Computed values

formula  symmetry  method  remark  result
MnCo2Al  Fm-3m  OFR2  -  volume of the conventional unit cell (16 atoms) 178.0 Å³; volume per atom 11.13 Å³
w-boron nitride  P63mc  r2SCAN  -  volume of the conventional unit cell 23.60 Å³; number of formula units Z 2
RbSnAs  P3m1  LDA  -  volume of the conventional unit cell (Z = 1) 94.27 Å³
GeSi15S32  I-4  B3LYP  -  volume of the conventional unit cell 2314 Å³; number of atoms in the cell 96
MnFe2Si  Fm-3m  WC  -  volume of the conventional unit cell (Z = 4) 170.7 Å³; volume per atom 10.67 Å³
Pb3Sn2SeTe4  I4/mmm  r2SCAN+rVV10  -  volume of the conventional unit cell (20 atoms) 643.9 Å³
YSc4InN6  Amm2  PBEsol  -  volume of the conventional unit cell 334.6 Å³; number of atoms in the cell 24; volume per atom 13.94 Å³
MnLi5  Cmmm  PBEsol  not the ground state  volume of the conventional unit cell 213.9 Å³; number of formula units Z 2
α-arsenic(III) telluride  -  r2SCAN+rVV10  -  volume of the conventional unit cell (Z = 4) 585.8 Å³
Ni16Ge15Te  Pm  r2SCAN  -  volume of the conventional unit cell (32 atoms) 436.8 Å³; volume per atom 13.65 Å³
TaNb4Ga3  I4/mcm  r2SCAN  -  volume of the conventional unit cell 538.2 Å³; number of formula units Z 4; volume per atom 16.82 Å³
SrMo2SnAs6  P-1  r2SCAN  -  volume of the conventional unit cell (Z = 8) 1738 Å³
Y3O4Br  Cmcm  HSE06  -  volume of the conventional unit cell 550.7 Å³; number of atoms in the cell 32; volume per atom 17.21 Å³
Sr3Au4  R-3  PBEsol  -  volume of the conventional unit cell (hexagonal axes) 1082 Å³; number of formula units Z 6
Sc2Ni2Ga  Immm  r2SCAN  -  volume of the conventional unit cell 157.5 Å³; number of formula units Z 2; volume per atom 15.75 Å³
SrCoSc2S6  Cm  r2SCAN  -  volume of the conventional unit cell 3170 Å³; number of atoms in the cell 160
Hf2RhCu3  P4mm  PBEsol  -  volume of the conventional unit cell (Z = 1) 90.38 Å³
Sc3In2BN6  P3m1  PET-OMAD-S (machine-learned potential)  -  volume of the conventional unit cell (12 atoms) 128.0 Å³
laurionite-type barium hydroxide iodide  -  r2SCAN+rVV10  -  volume of the conventional unit cell (Z = 4) 393.4 Å³
Fe2O  P-3m1  PBEsol  -  volume of the conventional unit cell (3 atoms) 30.54 Å³
SrCuAgGeSSe3  P1  PBEsol  -  volume of the conventional unit cell 183.6 Å³; number of formula units Z 1; volume per atom 22.95 Å³
Y6AlGaN2  Fm-3m  HSE06  -  volume of the conventional unit cell 855.2 Å³; number of formula units Z 4
SrGaAlSe4  P4/nbm  PET-OMat-S (machine-learned potential)  -  volume of the conventional unit cell (14 atoms) 388.9 Å³; volume per atom 27.78 Å³
Cr6PdRh  Pm-3  MS1  -  volume of the conventional unit cell 96.85 Å³; number of formula units Z 1